[DFT-r2SCAN] tetragonal cobalt palladium copper nitride CoPdCu₂N [P4/mmm, No. 123], -4.5% biaxial strain parallel to (001), zero out-of-plane strain: total magnetic moment per atom = 0.4 μB per atom
[DFT-PBEsol] monoclinic WOs₃P₆Sb₂ [Cm, No. 8]: N(E) within ~0.4 eV of EF = 0.345 states/eV per atom